We ran r2SCAN on rhombohedral CsAu3In6 (R-3m) and found that its unit cell volume (hexagonal axes, Z = 3) is 866.7 Å³. We ran r2SCAN on rhombohedral NiTeS2 (R-3m) and found that its unit cell volume (hexagonal axes) is 239.3 Å³ and its number of atoms in the cell is 12. We ran vdW-DF2 on orthorhombic Rb2V2Br5Cl (Amm2) (remark: not the ground state) and found that its unit cell volume is 637.3 Å³ and its number of atoms in the cell is 20. When alpha-Sb2Te3 is calculated with r2SCAN+D3(BJ), the unit cell volume (hexagonal axes) is 490.6 Å³ and the number of atoms in the cell is 15. When X1-Lu2SiO5 is calculated with r2SCAN+rVV10, the unit cell volume (Z = 4) is 382.7 Å³. When monoclinic OsSe6 (C2) is calculated with r2SCAN+rVV10, the unit cell volume is 2861 Å³, the number of atoms in the cell is 126 and the volume per atom is 22.71 Å³. When orthorhombic Al3B3N5Sb (Amm2) is calculated with PET-OMAD-S (machine-learned potential), the unit cell volume is 312.3 Å³ and the number of formula units Z is 2. When monoclinic NaLiMg2Zn4Ga2O10 (P21) is calculated with r2SCAN, the unit cell volume (40 atoms) is 472.8 Å³. When cubic TaHfWMo (F-43m) is calculated with mBEEF, the unit cell volume (16 atoms) is 268.6 Å³. We ran PBEsol on rhombohedral TaNiCoCu3 (R3m) and found that its unit cell volume (hexagonal axes) is 215.0 Å³, its number of formula units Z is 3 and its volume per atom is 11.94 Å³. We ran PBEsol on Ti4PtZn (P4/mmm) and found that its unit cell volume is 93.59 Å³ and its number of formula units Z is 1. We ran r2SCAN on MgCr5S8 (I-4m2) and found that its unit cell volume is 516.6 Å³, its number of atoms in the cell is 28 and its volume per atom is 18.45 Å³. We ran HISS on tetragonal MgY2Ag (P4/mmm) and found that its unit cell volume (Z = 1) is 103.9 Å³ and its volume per atom is 25.97 Å³. We ran rVV10 on monoclinic ZnPb2I6 (C2/m) and found that its unit cell volume (Z = 2) is 720.6 Å³ and its volume per atom is 40.03 Å³. When monoclinic Ba4La16Ni20Sn37Sb3 (Cm) is calculated with r2SCAN, the unit cell volume is 3848 Å³ and the number of atoms in the cell is 160. We ran r2SCAN+rVV10 on monoclinic Si2Se3 (Cm) and found that its unit cell volume (Z = 4) is 613.6 Å³.